DFT (PBEsol) run on AuRh2 (space group P-3m1, #164) finished: cell volume (3 atoms) = 44.03 Å³